DFT results

Calculations on Cu₂AgZn₆ [C2/m, monoclinic] with r2SCAN yield a distance between the nearest copper and zinc atoms of 2.51 Å and a distance between the nearest silver and zinc atoms of 2.74 Å.